SnSi3 (P3m1, no. 156) by PET-OMAD-S (machine-learned potential) -> single-crystal elastic constant C44 30.23 GPa, Poisson's ratio (Voigt–Reuss–Hill average) 0.282, H_V (empirical estimate) 5.453 GPa, polycrystalline longitudinal sound velocity 5.728 km/s, shear sound speed (polycrystalline) 3.157 km/s, Debye temperature Θ_D from the average sound velocity 367.0 K
RbKBF5 (P3m1, no. 156) by GGA-PBEsol -> total magnetic moment per atom 0.00 Bohr magnetons per atom